Computed values

r2SCAN+rVV10 run on Bi3Tl2CsTe6 [P-3m1] finished: volume of the unit cell (Z = 1) = 438.7 Å³